Q: What does r²SCAN give for the Sc-Mg-Pd compound ScMg3Pd6 (P2_1/m)?
A: The orbital-resolved DOS at EF for Sc 3d (eV⁻¹ per Sc atom) is 0.38 and the orbital-resolved DOS at EF for Pd 4d (eV⁻¹ per Pd atom) is 0.11.

Q: What does r²SCAN give for CeNi2Ge2 (cerium nickel germanide) (I4/mmm)?
A: The orbital-resolved DOS at EF for Ce 5d (eV⁻¹ per Ce atom) is 0.73, the orbital-resolved DOS at EF for Ce 4f (eV⁻¹ per Ce atom) is 1.52, the orbital-resolved DOS at EF for Ni 3d (eV⁻¹ per Ni atom) is 0.86, the orbital-resolved DOS at EF for Ge 4s (eV⁻¹ per Ge atom) is 0.037 and the orbital-resolved DOS at EF for Ge 4p (eV⁻¹ per Ge atom) is 0.35.

Task: estimate the r²SCAN result for Mg2PdIn (P63/mmc).
Answer: orbital-resolved DOS at EF for Pd 4d (eV⁻¹ per Pd atom) 0.13, orbital-resolved DOS at EF for In 5s (eV⁻¹ per In atom) 0.055 and orbital-resolved DOS at EF for In 5p (eV⁻¹ per In atom) 0.70

Task: estimate the r2SCAN+rVV10 result for Nb3Te5 (niobium telluride) (P1).
Answer: orbital-resolved DOS at EF for Nb 4d (eV⁻¹ per Nb atom) 0.62, orbital-resolved DOS at EF for Te 5s (eV⁻¹ per Te atom) 0.007 and orbital-resolved DOS at EF for Te 5p (eV⁻¹ per Te atom) 0.10

Task: estimate the r²SCAN result for the Ca-La-Ir-Ga compound CaLaIr4Ga4 (P4/mmm).
Answer: orbital-resolved DOS at EF for Ca 3d (eV⁻¹ per Ca atom) 0.48, orbital-resolved DOS at EF for La 5d (eV⁻¹ per La atom) 0.83, orbital-resolved DOS at EF for La 4f (eV⁻¹ per La atom) 0.080, orbital-resolved DOS at EF for Ir 5d (eV⁻¹ per Ir atom) 0.39, orbital-resolved DOS at EF for Ga 4s (eV⁻¹ per Ga atom) 0.078 and orbital-resolved DOS at EF for Ga 4p (eV⁻¹ per Ga atom) 0.40

Q: What does r²SCAN give for the Hf-Mn-Zn compound HfMnZn11 (C2/m)?
A: The orbital-resolved DOS at EF for Hf 5d (eV⁻¹ per Hf atom) is 0.83, the orbital-resolved DOS at EF for Mn 3d (eV⁻¹ per Mn atom) is 0.55 and the orbital-resolved DOS at EF for Zn 3d (eV⁻¹ per Zn atom) is 0.007.

Task: estimate the r²SCAN result for ZnInGa3 (I4mm).
Answer: orbital-resolved DOS at EF for Zn 3d (eV⁻¹ per Zn atom) 0.011, orbital-resolved DOS at EF for In 5s (eV⁻¹ per In atom) 0.19, orbital-resolved DOS at EF for In 5p (eV⁻¹ per In atom) 0.21, orbital-resolved DOS at EF for Ga 4s (eV⁻¹ per Ga atom) 0.079 and orbital-resolved DOS at EF for Ga 4p (eV⁻¹ per Ga atom) 0.27

Q: What does r²SCAN give for the Hf-Rh-Cu compound Hf5Rh4Cu (P4/mmm)?
A: The orbital-resolved DOS at EF for Hf 5d (eV⁻¹ per Hf atom) is 0.85, the orbital-resolved DOS at EF for Rh 4d (eV⁻¹ per Rh atom) is 0.54 and the orbital-resolved DOS at EF for Cu 3d (eV⁻¹ per Cu atom) is 0.23.

Q: What does r²SCAN give for the Mg-Hf-Ga compound MgHf2Ga9 (P4/mmm)?
A: The orbital-resolved DOS at EF for Hf 5d (eV⁻¹ per Hf atom) is 0.61, the orbital-resolved DOS at EF for Ga 4s (eV⁻¹ per Ga atom) is 0.11 and the orbital-resolved DOS at EF for Ga 4p (eV⁻¹ per Ga atom) is 0.24.

Q: What does r²SCAN give for the Y-Ni-Cu compound Y5Ni2Cu (I4/mcm)?
A: The orbital-resolved DOS at EF for Y 4d (eV⁻¹ per Y atom) is 1.27, the orbital-resolved DOS at EF for Ni 3d (eV⁻¹ per Ni atom) is 0.38 and the orbital-resolved DOS at EF for Cu 3d (eV⁻¹ per Cu atom) is 0.12.

Q: What does r²SCAN give for Ca2PdAl12 (P4/nbm)?
A: The orbital-resolved DOS at EF for Ca 3d (eV⁻¹ per Ca atom) is 0.29, the orbital-resolved DOS at EF for Pd 4d (eV⁻¹ per Pd atom) is 0.055 and the orbital-resolved DOS at EF for Al 3p (eV⁻¹ per Al atom) is 0.25.

Task: estimate the r²SCAN result for the Ba-Mg-Ga-Al compound BaMgGaAl2 (Imm2).
Answer: orbital-resolved DOS at EF for Ba 5d (eV⁻¹ per Ba atom) 0.53, orbital-resolved DOS at EF for Ga 4s (eV⁻¹ per Ga atom) 0.019, orbital-resolved DOS at EF for Ga 4p (eV⁻¹ per Ga atom) 0.41 and orbital-resolved DOS at EF for Al 3p (eV⁻¹ per Al atom) 0.32

Q: What does r²SCAN give for Au6ZnGe (I4/mmm)?
A: The orbital-resolved DOS at EF for Au 5d (eV⁻¹ per Au atom) is 0.084, the orbital-resolved DOS at EF for Zn 3d (eV⁻¹ per Zn atom) is 0.008, the orbital-resolved DOS at EF for Ge 4s (eV⁻¹ per Ge atom) is 0.036 and the orbital-resolved DOS at EF for Ge 4p (eV⁻¹ per Ge atom) is 0.42.

Q: What does r²SCAN give for the Ti-V-Au compound Ti4VAu3 (P4/mmm)?
A: The orbital-resolved DOS at EF for Ti 3d (eV⁻¹ per Ti atom) is 1.15, the orbital-resolved DOS at EF for V 3d (eV⁻¹ per V atom) is 1.16 and the orbital-resolved DOS at EF for Au 5d (eV⁻¹ per Au atom) is 0.13.

Q: What does r²SCAN give for the Zr-Co-Bi compound Zr2CoBi (P2_1/m)?
A: The orbital-resolved DOS at EF for Zr 4d (eV⁻¹ per Zr atom) is 0.67, the orbital-resolved DOS at EF for Co 3d (eV⁻¹ per Co atom) is 0.53, the orbital-resolved DOS at EF for Bi 6s (eV⁻¹ per Bi atom) is 0.009 and the orbital-resolved DOS at EF for Bi 6p (eV⁻¹ per Bi atom) is 0.14.

Task: estimate the r²SCAN result for the Y-Mg-Rh compound Y3MgRh2 (Ibam).
Answer: orbital-resolved DOS at EF for Y 4d (eV⁻¹ per Y atom) 0.54 and orbital-resolved DOS at EF for Rh 4d (eV⁻¹ per Rh atom) 0.13

Q: What does r2SCAN+rVV10 give for Y4Se3 (R-3m)?
A: The orbital-resolved DOS at EF for Y 4d (eV⁻¹ per Y atom) is 0.61 and the orbital-resolved DOS at EF for Se 4p (eV⁻¹ per Se atom) is 0.063.

Task: estimate the r²SCAN result for the Hf-Ru-Rh compound Hf6Ru5Rh (Immm).
Answer: orbital-resolved DOS at EF for Hf 5d (eV⁻¹ per Hf atom) 0.30, orbital-resolved DOS at EF for Ru 4d (eV⁻¹ per Ru atom) 0.31 and orbital-resolved DOS at EF for Rh 4d (eV⁻¹ per Rh atom) 0.56

Q: What does r²SCAN give for La3NiAl3Ge2 (P-62m)?
A: The orbital-resolved DOS at EF for La 5d (eV⁻¹ per La atom) is 0.59, the orbital-resolved DOS at EF for La 4f (eV⁻¹ per La atom) is 0.061, the orbital-resolved DOS at EF for Ni 3d (eV⁻¹ per Ni atom) is 0.60, the orbital-resolved DOS at EF for Al 3p (eV⁻¹ per Al atom) is 0.25, the orbital-resolved DOS at EF for Ge 4s (eV⁻¹ per Ge atom) is 0.019 and the orbital-resolved DOS at EF for Ge 4p (eV⁻¹ per Ge atom) is 0.19.

Task: estimate the r²SCAN result for the Au-Ga compound AuGa8 (I4/mmm).
Answer: orbital-resolved DOS at EF for Au 5d (eV⁻¹ per Au atom) 0.097, orbital-resolved DOS at EF for Ga 4s (eV⁻¹ per Ga atom) 0.13 and orbital-resolved DOS at EF for Ga 4p (eV⁻¹ per Ga atom) 0.24

Q: What does r²SCAN give for the Sr-La-Ag compound SrLaAg10 (Pmmm)?
A: The orbital-resolved DOS at EF for Sr 4d (eV⁻¹ per Sr atom) is 0.68, the orbital-resolved DOS at EF for La 5d (eV⁻¹ per La atom) is 1.53, the orbital-resolved DOS at EF for La 4f (eV⁻¹ per La atom) is 0.11 and the orbital-resolved DOS at EF for Ag 4d (eV⁻¹ per Ag atom) is 0.063.

Task: estimate the r²SCAN result for V3C (Pnma).
Answer: orbital-resolved DOS at EF for V 3d (eV⁻¹ per V atom) 0.98 and orbital-resolved DOS at EF for C 2p (eV⁻¹ per C atom) 0.077

Task: estimate the r²SCAN result for the Ba-Ag-In compound BaAgIn2 (R3m).
Answer: orbital-resolved DOS at EF for Ba 5d (eV⁻¹ per Ba atom) 0.52, orbital-resolved DOS at EF for Ag 4d (eV⁻¹ per Ag atom) 0.049, orbital-resolved DOS at EF for In 5s (eV⁻¹ per In atom) 0.048 and orbital-resolved DOS at EF for In 5p (eV⁻¹ per In atom) 0.48

Q: What does r²SCAN give for YPS (Pnma)?
A: The orbital-resolved DOS at EF for Y 4d (eV⁻¹ per Y atom) is 0.008, the orbital-resolved DOS at EF for P 3p (eV⁻¹ per P atom) is 0.015 and the orbital-resolved DOS at EF for S 3p (eV⁻¹ per S atom) is 0.010.